Task: estimate the r²SCAN result for Pd12InSn3 (space group P4/mmm).
Answer: shortest Pd–Sn distance 2.80 Å, shortest Pd–Pd bond length 2.82 Å and shortest Pd–In distance 2.83 Å

Q: What does r2SCAN+rVV10 shifted to the HSE06 gap give for orthorhombic Y₂SnSe₄ (space group Cmcm)?
A: The calculated offset of the absorption onset above the band gap is 0.57 eV, the E_onset (direct absorption, α = 10/μm) is 2.85 eV, the absorption coefficient at 589 nm from direct transitions is 1.0 per μm and the maximum theoretical PV efficiency for a 0.5-micrometer-thick absorber (direct absorption only) is 13.2 %.